Computed values

[MEAM (force field)] NiPt (R-3m): unit cell volume (hexagonal axes) = 79.17 Å³, number of formula units Z = 3, volume per atom = 13.19 Å³
[DFT-LDA] La3Sn4Ge2 (C2/m): unit cell volume (Z = 2) = 474.1 Å³